Cd3BeS4 [I-42m] by r2SCAN+rVV10 → enthalpy of formation -0.9 eV per atom
KNaOsO₄ [I-4] by r2SCAN → enthalpy of formation -1.5 eV per atom
Li₃ScAs₂ [P-3m1] by optB88-vdW → enthalpy of formation -1.0 eV per atom
ScPdAu [I4mm] by r2SCAN → enthalpy of formation -0.9 eV per atom